{"compound": "scheelite-type strontium molybdate(VI)", "space_group": "#88", "method": "rVV10", "unit-cell volume (24 atoms) [Å³]": 357.8, "volume per atom [Å³]": 14.91}
{"compound": "NaEu₂Zn", "space_group": "#123", "method": "r2SCAN+rVV10", "unit cell volume [Å³]": 130.0, "number of atoms in the cell": 4}
{"compound": "TiMoRuPt", "space_group": "Ama2", "method": "SevenNet-0 (machine-learned potential)", "cell volume V (Z = 4) [Å³]": 245.7}
{"compound": "Ti4C2AsP", "space_group": "P-6m2", "method": "SCAN", "cell volume [Å³]": 102.8, "number of formula units Z": 1}
{"compound": "body-centered tetragonal indium metal", "method": "DFT-PBE", "cell volume (2 atoms) [Å³]": 54.87, "volume per atom [Å³]": 27.43}
{"compound": "Co3Au3Sn2", "space_group": "Amm2", "method": "DFT-PBEsol", "unit cell volume [Å³]": 258.1, "number of atoms in the cell": 16, "volume per atom [Å³]": 16.13}
{"compound": "Nb₂CN", "space_group": "#12", "method": "PET-OMat-S (machine-learned potential)", "volume of the conventional unit cell (Z = 6) [Å³]": 271.2}
{"compound": "In2Al5P3As4", "space_group": "R3m", "method": "r2SCAN+D4", "conventional cell volume (hexagonal axes, Z = 3) [Å³]": 970.5}
{"compound": "CaHPO4", "space_group": "P1", "method": "DFT (r2SCAN)", "volume of the unit cell [Å³]": 309.4, "number of formula units Z": 4}
{"compound": "GaAl2N3", "space_group": "Amm2", "method": "PET-OMAD-S (machine-learned potential)", "cell volume [Å³]": 245.2, "number of formula units Z": 4}
{"compound": "orthorhombic CaVO₃", "method": "DFT (r2SCAN)", "volume of the unit cell [Å³]": 213.2, "number of formula units Z": 4}
{"compound": "SnPb₃Se₄", "space_group": "#8", "method": "rev-vdW-DF2", "unit cell volume [Å³]": 925.5, "number of formula units Z": 4}